Calculated properties

At the r²SCAN+rVV10 level, PdTe (0001) on top of tetragonal HfO<sub>2</sub> (101) shows a minimum atom–atom distance between film and substrate of 2.15 Å. According to r²SCAN+rVV10, P4/nmm TaMoN(001) on I-4 ZnGa2Te4(001), fit 2 has a minimum atom–atom distance between film and substrate of 2.62 Å and an interfacial dipole shift of -1.74 eV.